Computed values

compound, space group, functional, result
chromium selenide bromide, No. 12, rVV10, volume of the conventional unit cell 284.3 Å³; number of formula units Z 4
Zr2V2C3N, R-3m, vdW-DF2, "unit cell volume (hexagonal axes, Z = 3) 274.6 Å³"